Computed values

Al<sub>2</sub>Mo<sub>3</sub>GeSi<sub>3</sub> (No. 5) by r2SCAN meta-GGA → plasma frequency 2.67 eV, r.m.s. Fermi speed 2.67 ×10⁵ m/s, ρ<sub>0</sub> × λ 21.2 ×10⁻¹⁶ Ω m², lowest Drude plasma frequency 2.12 eV, largest intraband plasma frequency 3.47 eV, resistivity scaling figure of merit ρλ for the best axis 14.0 ×10⁻¹⁶ Ω m²